Calculated properties

Formula; Space group; Functional; Rigidity modulus [GPa]; E-modulus [GPa]
Hf2N; Pnnm; DFT-r2SCAN; 119; 298
YZr2N3; P-3m1; DFT-r2SCAN; 157; 385